First-principles data

AlZr3Ge2Te3 (Pmm2) by r²SCAN+rVV10 => unit cell volume 390.2 Å³, number of atoms in the cell 18, volume per atom 21.68 Å³
Ni9Pt4SiTe25 (P3) by DFT-r2SCAN => unit cell volume 938.3 Å³, number of atoms in the cell 39
RhInO3 perovskite by DFT-r2SCAN => unit cell volume 220.8 Å³, number of atoms in the cell 20
In2AlCu3Pt6 (C2/m) by PET-OMat-S (machine-learned potential) => unit cell volume 366.6 Å³, number of atoms in the cell 24, volume per atom 15.27 Å³